Calculated properties

cubic Cs2LiYB6H24 (space group Fm-3, No. 202); DFT (r2SCAN); m*_DOS (electrons) 4.8 m_e; electron effective density of states (Nc) at 300 K 2.6e+20 cm⁻³; CB1–CB2 separation 0.00 eV; effective mass of holes 2.0 m_e; density-of-states mass md* for holes 4.5 m_e; effective density of states in the valence band at 300 K 2.4e+20 cm⁻³
triclinic C15H8O4 (space group P-1, No. 2); r2SCAN+rVV10; m*_DOS (electrons) 3.0 m_e; electron effective density of states (Nc) at 300 K 1.3e+20 cm⁻³; CB1–CB2 separation 0.64 eV; effective mass of holes 9.3 m_e; density-of-states mass md* for holes 5.9 m_e; effective density of states in the valence band at 300 K 3.6e+20 cm⁻³
triclinic PdLi4P2S8 (space group P-1, No. 2); DFT (r2SCAN); m*_DOS (electrons) 3.3 m_e; electron effective density of states (Nc) at 300 K 1.5e+20 cm⁻³; CB1–CB2 separation 1.17 eV; effective mass of holes 1.7 m_e; density-of-states mass md* for holes 1.8 m_e; effective density of states in the valence band at 300 K 5.9e+19 cm⁻³
C10H10CoN12O2 (space group P21/c); r2SCAN+rVV10; m*_DOS (electrons) 20 m_e; electron effective density of states (Nc) at 300 K 2.2e+21 cm⁻³; spacing of the two lowest conduction bands in the spin channel of the CBM 0.00 eV; energy distance to the bottom of the conduction band of opposite spin 0.18 eV; density-of-states mass md* for holes 18 m_e; effective density of states in the valence band at 300 K 1.9e+21 cm⁻³
monoclinic VUNaO6 (space group P21/c, No. 14); DFT (r2SCAN); m*_DOS (electrons) 8.9 m_e; electron effective density of states (Nc) at 300 K 6.7e+20 cm⁻³; CB1–CB2 separation 0.00 eV; effective mass of holes 3.3 m_e; density-of-states mass md* for holes 3.1 m_e; effective density of states in the valence band at 300 K 1.4e+20 cm⁻³
C10H8N2OS2 (space group P-1); r2SCAN+rVV10; m*_DOS (electrons) 6.0 m_e; electron effective density of states (Nc) at 300 K 3.7e+20 cm⁻³; CB1–CB2 separation 0.15 eV; effective mass of holes 26 m_e; density-of-states mass md* for holes 17 m_e; effective density of states in the valence band at 300 K 1.7e+21 cm⁻³
YCm3(PO4)4 (space group Cm); DFT (r2SCAN); m*_DOS (electrons) 34 m_e; electron effective density of states (Nc) at 300 K 4.9e+21 cm⁻³; spacing of the two lowest conduction bands in the spin channel of the CBM 0.00 eV; energy distance to the bottom of the conduction band of opposite spin 0.09 eV; effective mass of holes 14 m_e; density-of-states mass md* for holes 9.5 m_e
triclinic Mn3OF5 (space group P-1, No. 2); r2SCAN+U; m*_DOS (electrons) 5.2 m_e; electron effective density of states (Nc) at 300 K 3e+20 cm⁻³; spacing of the two lowest conduction bands in the spin channel of the CBM 0.50 eV; energy distance to the bottom of the conduction band of opposite spin 2.44 eV; effective mass of holes 3.2 m_e; density-of-states mass md* for holes 3.5 m_e
monoclinic Na3NdB2O6 (space group P21/c, No. 14); DFT (r2SCAN); m*_DOS (electrons) 0.55 m_e; electron effective density of states (Nc) at 300 K 1e+19 cm⁻³; CB1–CB2 separation 1.09 eV; effective mass of holes 6.3 m_e; density-of-states mass md* for holes 7.3 m_e; effective density of states in the valence band at 300 K 5e+20 cm⁻³
tetragonal Re2Cs3OF10 (space group I4/mmm, No. 139); DFT (r2SCAN); m*_DOS (electrons) 18 m_e; electron effective density of states (Nc) at 300 K 1.9e+21 cm⁻³; spacing of the two lowest conduction bands in the spin channel of the CBM 0.92 eV; density-of-states mass md* for holes 19 m_e; effective density of states in the valence band at 300 K 2.1e+21 cm⁻³; energy separation to the next valence band of the same spin 0.13 eV
orthorhombic BaAl2O4 (barium aluminate) (space group Pnma, No. 62); DFT (r2SCAN); m*_DOS (electrons) 2.0 m_e; electron effective density of states (Nc) at 300 K 7.1e+19 cm⁻³; CB1–CB2 separation 0.00 eV; effective mass of holes 4.4 m_e; density-of-states mass md* for holes 8.8 m_e; effective density of states in the valence band at 300 K 6.5e+20 cm⁻³
monoclinic NiMg2SbO6 (space group P21/m, No. 11); r2SCAN+U; m*_DOS (electrons) 1.1 m_e; electron effective density of states (Nc) at 300 K 2.9e+19 cm⁻³; spacing of the two lowest conduction bands in the spin channel of the CBM 1.23 eV; energy distance to the bottom of the conduction band of opposite spin 2.04 eV; effective mass of holes 2.6 m_e; density-of-states mass md* for holes 1.9 m_e
triclinic C13H18N6O (space group P-1, No. 2); r2SCAN+rVV10; m*_DOS (electrons) 7.7 m_e; electron effective density of states (Nc) at 300 K 5.4e+20 cm⁻³; CB1–CB2 separation 0.00 eV; effective mass of holes 11 m_e; density-of-states mass md* for holes 8.7 m_e; effective density of states in the valence band at 300 K 6.5e+20 cm⁻³
monoclinic U2AgRb2S6 (space group C2/m, No. 12); r2SCAN+rVV10; m*_DOS (electrons) 5.8 m_e; electron effective density of states (Nc) at 300 K 3.5e+20 cm⁻³; spacing of the two lowest conduction bands in the spin channel of the CBM 0.00 eV; energy distance to the bottom of the conduction band of opposite spin 0.96 eV; effective mass of holes 1.1 m_e; density-of-states mass md* for holes 1.5 m_e
orthorhombic CuLa2CsSe4 (space group Cmcm, No. 63); r2SCAN+rVV10; m*_DOS (electrons) 0.87 m_e; electron effective density of states (Nc) at 300 K 2e+19 cm⁻³; CB1–CB2 separation 0.00 eV; effective mass of holes 2.6 m_e; density-of-states mass md* for holes 4.7 m_e; effective density of states in the valence band at 300 K 2.5e+20 cm⁻³
Tl2AgGaF6 (space group Fm-3m); DFT (r2SCAN); m*_DOS (electrons) 1.3 m_e; electron effective density of states (Nc) at 300 K 3.8e+19 cm⁻³; CB1–CB2 separation 1.18 eV; effective mass of holes 3.0 m_e; density-of-states mass md* for holes 13 m_e; effective density of states in the valence band at 300 K 1.2e+21 cm⁻³
tetragonal BiMg2K2Sb (space group P4mm, No. 99); r2SCAN+rVV10; m*_DOS (electrons) 0.14 m_e; electron effective density of states (Nc) at 300 K 1.3e+18 cm⁻³; CB1–CB2 separation 0.13 eV; effective mass of holes 0.57 m_e; density-of-states mass md* for holes 3.7 m_e; effective density of states in the valence band at 300 K 1.8e+20 cm⁻³
rhombohedral RbKTi4P6O24 (space group R-3, No. 148); DFT (r2SCAN); m*_DOS (electrons) 12 m_e; electron effective density of states (Nc) at 300 K 1.1e+21 cm⁻³; CB1–CB2 separation 0.00 eV; effective mass of holes 4.8 m_e; density-of-states mass md* for holes 4.4 m_e; effective density of states in the valence band at 300 K 2.3e+20 cm⁻³
trigonal Mg2BaCl6 (space group P-31m, No. 162); r2SCAN+rVV10; m*_DOS (electrons) 0.45 m_e; electron effective density of states (Nc) at 300 K 7.6e+18 cm⁻³; CB1–CB2 separation 0.73 eV; effective mass of holes 5.3 m_e; density-of-states mass md* for holes 14 m_e; effective density of states in the valence band at 300 K 1.3e+21 cm⁻³
monoclinic C12H18N4Se2 (space group C2/c, No. 15); r2SCAN+rVV10; m*_DOS (electrons) 2.3 m_e; electron effective density of states (Nc) at 300 K 8.7e+19 cm⁻³; CB1–CB2 separation 0.00 eV; effective mass of holes 2.3 m_e; density-of-states mass md* for holes 2.3 m_e; effective density of states in the valence band at 300 K 8.7e+19 cm⁻³
CdAt2 (space group P-3m1); r2SCAN+rVV10; m*_DOS (electrons) 0.14 m_e; electron effective density of states (Nc) at 300 K 1.3e+18 cm⁻³; CB1–CB2 separation 2.32 eV; effective mass of holes 0.70 m_e; density-of-states mass md* for holes 4.0 m_e; effective density of states in the valence band at 300 K 2e+20 cm⁻³
Cs5BrCl4 (space group I4/m); r2SCAN+rVV10; m*_DOS (electrons) 0.41 m_e; electron effective density of states (Nc) at 300 K 6.5e+18 cm⁻³; CB1–CB2 separation 0.91 eV; effective mass of holes 1.7 m_e; density-of-states mass md* for holes 7.8 m_e; effective density of states in the valence band at 300 K 5.5e+20 cm⁻³
tetragonal Mg2LaH7 (space group P41212, No. 92); DFT (r2SCAN); m*_DOS (electrons) 4.5 m_e; electron effective density of states (Nc) at 300 K 2.4e+20 cm⁻³; CB1–CB2 separation 0.00 eV; effective mass of holes 1.3 m_e; density-of-states mass md* for holes 2.3 m_e; effective density of states in the valence band at 300 K 8.7e+19 cm⁻³
monoclinic UPb2Li2S6 (space group C2/m, No. 12); r2SCAN+rVV10; m*_DOS (electrons) 32 m_e; electron effective density of states (Nc) at 300 K 4.5e+21 cm⁻³; CB1–CB2 separation 0.25 eV; effective mass of holes 0.94 m_e; density-of-states mass md* for holes 4.0 m_e; effective density of states in the valence band at 300 K 2e+20 cm⁻³
orthorhombic Na2P3 (space group Fmmm, No. 69); DFT (r2SCAN); m*_DOS (electrons) 1.2 m_e; electron effective density of states (Nc) at 300 K 3.3e+19 cm⁻³; CB1–CB2 separation 0.03 eV; effective mass of holes 0.63 m_e; density-of-states mass md* for holes 0.82 m_e; effective density of states in the valence band at 300 K 1.9e+19 cm⁻³
tetragonal Au2CaO4 (space group I41/a, No. 88); DFT (r2SCAN); m*_DOS (electrons) 3.3 m_e; electron effective density of states (Nc) at 300 K 1.5e+20 cm⁻³; CB1–CB2 separation 0.56 eV; effective mass of holes 5.6 m_e; density-of-states mass md* for holes 15 m_e; effective density of states in the valence band at 300 K 1.5e+21 cm⁻³
CsMnAs (space group P4/nmm); r2SCAN+rVV10; m*_DOS (electrons) 0.64 m_e; electron effective density of states (Nc) at 300 K 1.3e+19 cm⁻³; spacing of the two lowest conduction bands in the spin channel of the CBM 0.00 eV; effective mass of holes 0.90 m_e; density-of-states mass md* for holes 3.5 m_e; effective density of states in the valence band at 300 K 1.6e+20 cm⁻³
rhombohedral USm6S12 (space group R-3, No. 148); r2SCAN+rVV10; m*_DOS (electrons) 20 m_e; electron effective density of states (Nc) at 300 K 2.3e+21 cm⁻³; CB1–CB2 separation 0.33 eV; effective mass of holes 3.9 m_e; density-of-states mass md* for holes 9.2 m_e; effective density of states in the valence band at 300 K 7e+20 cm⁻³
Ba(O2)F (space group Cm); DFT (r2SCAN); m*_DOS (electrons) 2.6 m_e; electron effective density of states (Nc) at 300 K 1.1e+20 cm⁻³; spacing of the two lowest conduction bands in the spin channel of the CBM 4.96 eV; energy distance to the bottom of the conduction band of opposite spin 4.32 eV; effective mass of holes 4.2 m_e; density-of-states mass md* for holes 6.7 m_e
triclinic C18H14ClN3 (space group P-1, No. 2); r2SCAN+rVV10; m*_DOS (electrons) 12 m_e; electron effective density of states (Nc) at 300 K 1.1e+21 cm⁻³; CB1–CB2 separation 0.01 eV; effective mass of holes 3.8 m_e; density-of-states mass md* for holes 4.0 m_e; effective density of states in the valence band at 300 K 2e+20 cm⁻³
monoclinic LaWN3 (lanthanum tungsten nitride) (space group C2/c, No. 15); DFT (r2SCAN); m*_DOS (electrons) 3.8 m_e; electron effective density of states (Nc) at 300 K 1.8e+20 cm⁻³; CB1–CB2 separation 0.09 eV; effective mass of holes 2.7 m_e; density-of-states mass md* for holes 6.4 m_e; effective density of states in the valence band at 300 K 4.1e+20 cm⁻³
tetragonal AlCa2O3Cl (space group P4/nmm, No. 129); r2SCAN+rVV10; m*_DOS (electrons) 0.88 m_e; electron effective density of states (Nc) at 300 K 2.1e+19 cm⁻³; CB1–CB2 separation 0.36 eV; effective mass of holes 1.3 m_e; density-of-states mass md* for holes 3.0 m_e; effective density of states in the valence band at 300 K 1.3e+20 cm⁻³